[r2SCAN + spin-orbit coupling] Hg₂CdS₃ (space group #9), n-type conduction (remark: The undoped crystal's own electrons and holes change the coefficient by 10 μV/K or more up to 10¹⁸ per cm³ at 600 K and up to 10¹⁸ at 900 K, and the second set's often at heavier doping and lower temperature too. Those values hang on the gap, and on giving electrons and holes the same relaxation time. r2SCAN usually makes a gap too narrow. HSE06 gives these bands a gap of 0.94 eV): maximum power factor per unit relaxation time (PF/τ) for Seebeck magnitudes ≥ 100 μV/K at 900 K = 4.7 ×10¹⁰ W/(m K² s)
[r2SCAN shifted to the HSE06 gap] CsBe2PuF8 (space group R32): RI (long-wavelength limit) = 1.42, high-frequency dielectric constant = 2.01, real part of the complex refractive index at 589 nm = 1.42, static electronic birefringence = 0.002, 589 nm birefringence = 0.002, Abbe number Vd = 92
[r2SCAN+D4] zinc-blende AlAs (space group #216): crystal density = 3.73 g/cm^3, energy above the convex hull of competing phases = -613 meV/atom [measured: density 3.7 g/cm³ (zincblende, 298 K)]
[HSE] scheelite-type LuVO₄ (space group #88): ΔEf = -3.1 eV/atom
[LDA] Sb₂S₂Se (space group #166), under an applied pressure of 3 GPa: frequency of the lowest Γ-point optical mode (negative values denote imaginary frequencies) = 69.09 1/cm
[r2SCAN+rVV10 with HSE06 band edges] Al₂O₃(11-23) (R-3c) covered by SrH₂(100) (Pnma): valence band offset ΔEv (positive if lower in Al₂O₃) = 1.85 eV, conduction band offset ΔEc (positive if lower in Al₂O₃) = -2.13 eV
[r2SCAN + spin-orbit coupling] Ca₂ZrSi₄O₁₂ (space group #11), p-type carriers: Seebeck coefficient at 900 K and a carrier concentration of 1e+18 cm⁻³ = 805 μV K⁻¹, Seebeck coefficient at 900 K and a carrier concentration of 1e+19 cm⁻³ = 606 μV K⁻¹, Seebeck coefficient at 900 K and a carrier concentration of 1e+20 cm⁻³ = 408 μV K⁻¹, Seebeck coefficient at 900 K and a carrier concentration of 1e+21 cm⁻³ = 212 μV K⁻¹
[r²SCAN] HfNbAs (101) (space group #62): vacuum work function = 3.7 eV
[r2SCAN + spin-orbit coupling] BaMg₂Si₂ (space group #139) (remark: The undoped crystal's own electrons and holes change the coefficient by 10 μV/K or more up to 10²¹ per cm³ at 300 K, up to 10²¹ at 600 K and up to 10²¹ at 900 K, and the second set's often at heavier doping and lower temperature too. Those values, of which some even have their sign reversed, hang on the overlap, and on giving electrons and holes the same relaxation time. r2SCAN can close a real gap. HSE06 gives these bands no gap): relaxation-time-normalized electrical conductivity of the undoped crystal at 300 K = 78 ×10¹⁸ per Ω m s, relaxation-time-normalized electrical conductivity of the undoped crystal at 600 K = 82 ×10¹⁸ per Ω m s, relaxation-time-normalized electrical conductivity of the undoped crystal at 900 K = 90 ×10¹⁸ per Ω m s
[r²SCAN] chalcopyrite AgTlSe₂, (100)-plane biaxial strain: -2.25%: strain energy Es = 3.141 meV/atom, avg. in-plane stress (+ = tension) = -0.770 GPa
[r2SCAN+rVV10] WTeS (space group P-3m1): lattice thermal conductivity along the most conductive direction at 300 K (BTE, r2SCAN) = 41.83 W m-1 K-1
[GGA-PBEsol] Ti4GaGe (space group P4/mmm), on the lattice of V4GaGe: average DOS within approximately ±0.2 eV of the Fermi level = 0.745 states/eV per atom, intraband plasma frequency ωp (isotropic average) = 3.232 eV, unscreened plasma energy in the basal plane = 3.087 eV, intraband plasma energy for polarisation parallel to the c axis = 3.503 eV, ⟨ρλ⟩ (orientational average) = 14.51 10⁻¹⁶ Ω m², basal-plane ρλ = 15.93 10⁻¹⁶ Ω m²
[HSE] LuMoO4Br (space group P-1), -0.8% uniaxial strain along [001]: V/N = 17 Å3/atom
[r²SCAN] Nb₃Fe₅Co₃Al (space group #156): d ln M/d ln V = 1.43, bulk modulus = 170 GPa
[SevenNet-0 (machine-learned potential)] BaZnSe₂ (space group #84), In replacing Zn, 1 out of 8: ΔE_sub = 0.4 eV
[r2SCAN+U] Ba₂TiTaO₆ (space group #71): hull distance = 0.0 meV/atom, crystal density = 7.34 g/cm^3, formation energy per atom including spin-orbit coupling = -3.393 eV/atom
[r2SCAN+rVV10] HSO₃F (space group #19): hull distance = 0.0 meV/atom, E_coh = 3.90 eV/atom, crystal density = 2.34 g/cm^3
[r²SCAN] LaMgCuAg (space group #216): number of electrons in occupied 5d states per La atom = 2.9, La 5d-band center vs. EF (occupied states) = -1.78 eV, number of electrons in occupied 4f states per La atom = 0.1, La 4f-band center vs. EF (occupied states) = -1.98 eV, number of electrons in occupied 3d states per Cu atom = 9.7, Cu 3d-band center vs. EF (occupied states) = -2.74 eV
[r2SCAN+rVV10] In₂SnSe₃ (space group #11): minimum indium–selenium bond distance d_min = 2.60 angstrom, minimum tin–selenium bond distance d_min = 2.77 angstrom
[r2SCAN+rVV10] SrLaAgTe₂Se (space group #63): electron effective mass along the a axis = 0.46 mₑ, conduction-band effective mass along b = 0.85 mₑ, electron effective mass along [001] = 1.1 mₑ
[mBEEF] Pd₅Cu₂Sb (space group #69), Bi replacing Sb, 1 out of 4 (remark: doubtful: it includes the strain energy of another functional's geometry): ΔE_sub = 1.0 eV
[r2SCAN + spin-orbit coupling] HgZn₂S₃ (space group #43), n-type conduction: Seebeck coefficient at 300 K and a carrier concentration of 1e+18 cm⁻³ = -258 μV K⁻¹, Seebeck coefficient at 300 K and a carrier concentration of 1e+19 cm⁻³ = -98 μV K⁻¹, Seebeck coefficient at 300 K and a carrier concentration of 1e+20 cm⁻³ = -27 μV K⁻¹
[r2SCAN+U] AgZnNiF₆ (space group #15): Ag phonon band center = 144 1/cm, Zn phonon band center = 187 1/cm, Ni phonon band center = 240 1/cm, F phonon band center = 285 1/cm
[r²SCAN] SrPdAgZn (space group #160): unscreened Drude plasma frequency ħω_p = 5.48 eV, lowest bare plasma energy over all polarisations = 3.62 eV, lowest volume plasmon energy Ep = 6.82 eV, −ε′/ε″ (633 nm) = 1.8, solar energy absorption of an opaque layer = 30 %
[HSE06 + spin-orbit coupling] Ag₆Mo₂O₇ClF₃ (space group #156), p-type carriers: peak thermoelectric power factor per relaxation time at 300 K = 11 ×10¹⁰ W/(m K² s), peak thermoelectric power factor per relaxation time at 600 K = 19 ×10¹⁰ W/(m K² s), peak thermoelectric power factor per relaxation time at 900 K = 23 ×10¹⁰ W/(m K² s)
[rVV10] C₂₈H₁₂F₄N₄O₂S₂ (space group #2), under an applied pressure of 4 GPa: frequency of the lowest Γ-point optical mode (negative values denote imaginary frequencies) = 59.44 1/cm
[r²SCAN] Au₄InBiSb₂ (space group #139): stiffness coefficient c11 = 171 GPa, stiffness coefficient c12 = 38.6 GPa, stiffness coefficient c13 = 42.7 GPa, stiffness coefficient c33 = 169 GPa, stiffness coefficient c44 = 7.2 GPa, stiffness coefficient c66 = 7.6 GPa
[r2SCAN+rVV10] C6H4FeN3O4S (space group P-1): principal component of the electric field gradient at the iron site = -5.52 ×10²¹ V/m², quadrupole asymmetry parameter for iron = 0.98, principal component of the electric field gradient at the sulfur site = 14.1 ×10²¹ V/m², quadrupole asymmetry parameter for sulfur = 0.45, unsigned quadrupole coupling constant (QCC) of S = 23.6 MHz, max. NQR freq. (S) = 12.2 MHz
[r²SCAN] YbPd2Si2 (space group I4/mmm): number of electrons in occupied 3p states per Si atom = 2.9, Si 3p-band center vs. EF (occupied states) = -3.63 eV
[r2SCAN+rVV10] Ca(N₃)₂·2H₂O (space group #14): average on-site force constant of Ca = 112 N/m, average on-site force constant of O = 515 N/m, average on-site force constant of N = 712 N/m, average on-site force constant of H = 234 N/m
[GFN1-xTB (tight binding)] Ir₇Rh (space group #225): Hill-averaged shear modulus GH = 107.7 GPa, VRH Young's modulus = 276.2 GPa, stiffness matrix element C11 = 346.9 GPa, stiffness matrix element C12 = 142.9 GPa, stiffness matrix element C44 = 111.7 GPa, ν_VRH = 0.282
[r2SCAN+rVV10] AgMg₂GeSe₄ (space group #121): Fermi-level density of states = 0.34 per eV per atom